Rh$_5$RuZr$_6$ (space group Cmmm, orthorhombic); r²SCAN; resistivity times mean free path along worst axis 9.99 ×10⁻¹⁶ Ω m²
sulvanite NbCu$_3$S$_4$; r²SCAN; powder d 6.47 pm/V; largest d with pump and harmonic polarised alike 8.84 pm/V; refractive index 2.475; Miller ratio 0.048 pm/V